{"formula": "Bi4Te5S", "sg": "R-3m", "case": "temperature: 600, bands: hse06, carriers: holes, doping: 19", "xc": "r²SCAN's bands fitted to HSE06's (with spin-orbit coupling)", "band gap of the bands used, in HSE06 with spin-orbit coupling [eV]": 0.18}